{"compound": "Cs₅SrBr₆", "space_group": "No. 12", "method": "r2SCAN+rVV10", "energy above the ground-state hull [meV/atom]": 87, "cohesion energy [eV/atom]": 3.16, "DOS at the Fermi level [per eV per atom]": 0.32, "Sommerfeld parameter γ from the bare DOS at E_F [mJ/(mol K²)]": 9.1, "ρ [g/cc]": 3.78}
{"compound": "YTi₂", "space_group": "No. 166", "method": "PBEsol+DMFT", "Sommerfeld coefficient [mJ/(mol K²)]": 11.526}
{"compound": "NiPt₄Al₅", "space_group": "No. 156", "method": "PBEsol+DMFT", "Sommerfeld coefficient [mJ/(mol K²)]": 9.49}
{"compound": "BaRhCu₂", "space_group": "No. 160", "method": "r²SCAN", "energy above the ground-state hull [meV/atom]": 0.0, "cohesion energy [eV/atom]": 3.94, "DOS at the Fermi level [per eV per atom]": 0.45, "Sommerfeld parameter γ from the bare DOS at E_F [mJ/(mol K²)]": 4.20, "ρ [g/cc]": 7.00}